Task: estimate the r2SCAN result for a dilute H solute in Zr2TiN3 (Immm).
Answer: enthalpy of solution of H substituting for N 0.01 eV, enthalpy of solution of H substituting for N at the solubility limit 0.47 eV and change in supercell volume on replacing one nitrogen atom with hydrogen -0.3 Å3